Simulation summary

| compound | space group | case | functional | remark | result |
|---|---|---|---|---|---|
| CsLiNpBr5 | C2/c, no. 15 | - | r2SCAN+U | - | nearest neighbours (Li–Br) 2.55 Å; nearest neighbours (Np–Br) 2.90 Å; nearest neighbours (Cs–Br) 3.54 Å |
| CsNdHgTe3 | Cmcm, no. 63 | - | r2SCAN+rVV10 | 4f moments left out | magnetic moment 0.00 μB per atom |
| Na3Sr7Pt2 | Cmmm, no. 65 | - | DFT (r2SCAN) | - | volume 44.4 Å³ per atom |
| amorphous Ge26Si18Te19Se37 | - | - | r2SCAN+rVV10 | a learned potential made the glass; its conductivities tend to be high | Cahill-Pohl minimum thermal conductivity at 300 K 0.30 W/(m K); Cahill-Pohl minimum thermal conductivity at high temperature 0.31 W/(m K); longitudinal speed of sound 2.55 km/s; transverse speed of sound 1.41 km/s |
| NbMo2Pt2Si6 | Cm, no. 8 | - | PET-OMat-S (machine-learned potential) | - | formation energy -0.36 eV per atom |
| NiAs-type chromium monotelluride | - | - | DFT (r2SCAN) | - | rms displacement along one axis at 298 K (Cr) 0.114 Å; rms displacement along one axis at 298 K (Te) 0.105 Å |
| Hf2SnS4Se2 | P3m1, no. 156 | +1.5% biaxial strain in the (0001) plane | rev-vdW-DF2 | - | onset of strong absorption (10 per μm) 1.765 eV; reflectance at 589 nm 39.69 %; refractive index at 589 nm 4.074; extinction coefficient at 589 nm 1.130; refractive index at 193 nm 1.852; extinction coefficient at 193 nm 2.438 |
| TlIn3Cu2Cl4Br4 | Amm2 | - | PET-OMAD-S (machine-learned potential) | - | formation energy -0.68 eV per atom |
| WIr2Cu | I4/mmm, no. 139 | - | DFT-PBEsol | - | density of states within about 0.2 eV of the Fermi level 0.440 states/eV per atom; mean Fermi velocity 5.935 10⁵ m/s; shear modulus (Hill average) 135.5 GPa; Young's modulus (Hill average) 357.0 GPa; elastic constant C11 426.6 GPa; elastic constant C12 261.4 GPa |
| CaYIn4 | Pmmm, no. 47 | - | DFT (r2SCAN) | - | mean Bader charge (Ca) 1.30 e; mean Bader charge (Y) 1.41 e; mean Bader charge (In) -0.68 e |
| LaRhCuGe2 | I-4m2, no. 119 | - | DFT (r2SCAN) | - | shear modulus 41.5 GPa; Young's modulus 111 GPa; Poisson ratio 0.34; density 8.07 g/cm³; hydrostatic bulk modulus 113 GPa; universal anisotropy index 0.29 |
| Sr2Bi2O5 | Pnma, no. 62 | at 600 K | DFT (r2SCAN) | - | median free path (heat carriers) 20 nm; median speed (heat carriers) 1.8 km/s; median lifetime (heat carriers) 10 ps |
| gallosilicate bromide sodalite (Na4Ga3Si3O12Br) | - | - | DFT (r2SCAN) | - | field gradient Vzz (Na) 0.188 ×10²¹ V/m²; field gradient's asymmetry (Na) 0.00; quadrupole coupling size (Na) 0.472 MHz; highest NQR line (Na) 0.236 MHz; field gradient Vzz (Ga) -0.99 ×10²¹ V/m²; field gradient's asymmetry (Ga) 0.00 |
| Y2TeSe | R3m | neutral Y vacancy (site 2 of 2), 28-atom cell, from the pure elements | DFT (r2SCAN) | - | formation energy 1.57 eV |
| Zn4InAs3 | R-3m, no. 166 | - | DFT (r2SCAN) | - | interband ε2 (0.5 eV) 1.1; interband ε2 (0.75 eV) 1.9; interband ε2 (1 eV) 5.9; interband ε2 (1.25 eV) 5.9; interband ε2 (1.5 eV) 5.3; interband ε2 (2 eV) 15 |
| Fe2RhPt4Cu | P4mm, no. 99 | - | DFT (r2SCAN) | - | largest atomic moment 3.31 μB; magnetisation 0.92 T; size of the spin polarisation at Fermi level 32 %; lead of parallel spins over the best other order 12 meV per magnetic atom |
| TiIrCdAl | F-43m | - | DFT (r2SCAN) | - | hole mass (harmonic mean over directions) 0.698 m_e |
| Th6Mn23-type Zr6Fe23 | - | - | r2SCAN + SOC | - | orbital moments (spins along a, Zr) -0.015 μB |
| HgZnS2 | Pmn21 | electrons | HSE06 + SOC | - | highest power factor over relaxation time (300 K) 1.5 ×10¹⁰ W/(m K² s); highest power factor over relaxation time (600 K) 4.1 ×10¹⁰ W/(m K² s); highest power factor over relaxation time (900 K) 7.4 ×10¹⁰ W/(m K² s) |
| Ag4Sn | I4/m, no. 87 | - | DFT (r2SCAN) | - | states at Fermi level with spin-orbit coupling 0.26 per eV per atom |
| RuZnSb6 | C2/m, no. 12 | - | r2SCAN+rVV10 | - | electrons per atom (filled shells, Sb 5p) 3.3; band centre from the Fermi level (filled shells, Sb 5p) -3.12 eV |
| Sr2InNbO6 | Fm-3m, no. 225 | - | r2SCAN+D3(BJ)-ATM | - | lowest optical phonon at the zone centre (negative if imaginary) -170.9 cm⁻¹; mean electronic relative permittivity 4.237; long-wavelength refractive index (mean over directions) 2.058; birefringence (extraordinary less ordinary index) 0.000 |
| PaCl3 | Cmcm, no. 63 | - | r2SCAN+rVV10 | - | nearest neighbours (Pa–Cl) 2.73 Å |
| CoFe2Se4 | C2/m, no. 12 | - | DFT (r2SCAN) | - | largest spin moment within a sphere 2.92 μB |
| InAl3P2As2 | Amm2, no. 38 | +1.2% uniaxial strain along [100] | PET-OMat-S (machine-learned potential) | - | volume 23.6 Å³ per atom |
| Y3Ga3Si | Imm2, no. 44 | - | DFT (r2SCAN) | - | resistivity times mean free path along worst axis 30.0 ×10⁻¹⁶ Ω m²; spin polarisation of current 32 % |
| barium manganite | P6_3cm, no. 185 | - | hybrid DFT (HSE06) | - | calculated band gap 4.03 eV |
| CsRbKBi | F-43m | - | DFT (r2SCAN) | - | lowest optical phonon at the zone centre (negative if imaginary) 41.95 cm⁻¹; mean lattice thermal conductivity at 300 K 0.310 W/(m K); mean lattice thermal conductivity at 300 K with a single isotope of each element 0.310 W/(m K) |
| Hf2PdSb | P2_1/m, no. 11 | - | DFT (r2SCAN) | - | field gradient Vzz (Pd) -8.93 ×10²¹ V/m²; field gradient's asymmetry (Pd) 0.54; quadrupole coupling size (Pd) 142 MHz; highest NQR line (Pd) 40.7 MHz; field gradient Vzz (Sb) 4.12 ×10²¹ V/m²; field gradient's asymmetry (Sb) 0.93 |
| GaAl3N4 | Pmn2_1, no. 31 | - | DFT (r2SCAN) | - | largest shear thickness coupling k2 4.3 %; largest clamped film e31f 0.85 C/m²; largest harvesting figure 8.3 GPa |
| K2TeO3 | Cc | - | DFT (r2SCAN) | - | formation energy -1.59 eV per atom |
| Cd5Te4Se | P3m1, no. 156 | - | r2SCAN+rVV10 | - | shear modulus 13 GPa; Young's modulus 36 GPa |